Calculated properties

- Fr5Rb3H8 (R-3m): r²SCAN+rVV10 electron density of states mass 0.43 m_e, effective density of conduction states at 300 K 7.2e+18 per cm³, distance to the next conduction band 0.10 eV, hole mass 0.79 m_e, hole density of states mass 1.5 m_e, effective density of valence states at 300 K 4.6e+19 per cm³
- C4H4N2 (Pna21): r²SCAN+rVV10 electron density of states mass 7.8 m_e, effective density of conduction states at 300 K 5.5e+20 per cm³, distance to the next conduction band 0.00 eV, hole mass 9.3 m_e, hole density of states mass 10 m_e, effective density of valence states at 300 K 8.1e+20 per cm³
- Sr3Ag2Fe2O5Se2 (I4/mmm): r2SCAN electron density of states mass 27 m_e, effective density of conduction states at 300 K 3.5e+21 per cm³, distance to the next conduction band of its spin 0.00 eV, hole mass 0.92 m_e, hole density of states mass 3.5 m_e, effective density of valence states at 300 K 1.7e+20 per cm³
- TaF5 (Pnma): r²SCAN+rVV10 electron density of states mass 13 m_e, effective density of conduction states at 300 K 1.2e+21 per cm³, distance to the next conduction band 0.00 eV, hole mass 19 m_e, hole density of states mass 32 m_e, effective density of valence states at 300 K 4.5e+21 per cm³
- Li3Pb2US6 (C2/m): r2SCAN electron density of states mass 8.9 m_e, effective density of conduction states at 300 K 6.6e+20 per cm³, distance to the next conduction band of its spin 0.01 eV, hole mass 1.8 m_e, hole density of states mass 1.4 m_e, effective density of valence states at 300 K 4.2e+19 per cm³
- MnZrTe3 (P21/m): r²SCAN+rVV10 electron density of states mass 0.99 m_e, effective density of conduction states at 300 K 2.5e+19 per cm³, distance to the next conduction band of its spin 0.28 eV, hole mass 0.96 m_e, hole density of states mass 2.1 m_e, effective density of valence states at 300 K 7.4e+19 per cm³
- LaNdN2 (R-3m): r2SCAN electron density of states mass 0.54 m_e, effective density of conduction states at 300 K 9.9e+18 per cm³, distance to the next conduction band 3.73 eV, hole mass 0.37 m_e, hole density of states mass 1.6 m_e, effective density of valence states at 300 K 5e+19 per cm³
- Cs3LiFeO4 (Cc): r²SCAN+U electron density of states mass 8.5 m_e, effective density of conduction states at 300 K 6.2e+20 per cm³, distance to the next conduction band of its spin 1.06 eV, hole mass 8.3 m_e, hole density of states mass 9.2 m_e, effective density of valence states at 300 K 7e+20 per cm³
- SnP2O7 (P-1): r2SCAN electron density of states mass 0.67 m_e, effective density of conduction states at 300 K 1.4e+19 per cm³, distance to the next conduction band 0.75 eV, hole mass 8.3 m_e, hole density of states mass 8.0 m_e, effective density of valence states at 300 K 5.7e+20 per cm³
- ordered Sc0.125Al0.875N (Cm): r2SCAN electron density of states mass 0.31 m_e, effective density of conduction states at 300 K 4.4e+18 per cm³, distance to the next conduction band 0.48 eV, hole mass 3.2 m_e, hole density of states mass 8.4 m_e, effective density of valence states at 300 K 6.1e+20 per cm³
- GdCu3(OH)6Cl3 (P-3m1): r2SCAN electron density of states mass 10 m_e, effective density of conduction states at 300 K 8.4e+20 per cm³, distance to the next conduction band of its spin 0.08 eV, hole mass 39 m_e, hole density of states mass 16 m_e, effective density of valence states at 300 K 1.6e+21 per cm³
- Sr2ScPaO6 (P21/c): r2SCAN electron density of states mass 20 m_e, effective density of conduction states at 300 K 2.2e+21 per cm³, distance to the next conduction band 0.00 eV, hole mass 2.2 m_e, hole density of states mass 5.5 m_e, effective density of valence states at 300 K 3.3e+20 per cm³